DFT-r2SCAN run on ScGaO3 (space group C2/c) finished: band gap at 300 K in r2SCAN = 3.51 eV